DFT results

Q: What does DFT (r2SCAN) give for SrCu<sub>4</sub>As<sub>2</sub> (space group #166)?
A: The highest Γ-point phonon frequency without LO–TO splitting is 202 cm-1, the lowest optical phonon frequency is 59 cm-1 and the in-phase vibration frequency of Sr and its periodic replicas is 112.5 cm-1.